DFT results

* cobalt scandium aluminum oxide (Co2ScAl3O8) in #212, neutral oxygen vacancy (V(O)): r²SCAN+U total magnetic moment change ΔM upon vacancy formation 0.00 μ_B
* Mg2CdTe3 in Cc, neutral Te vacancy: r2SCAN total magnetic moment change ΔM upon vacancy formation 0.00 μ_B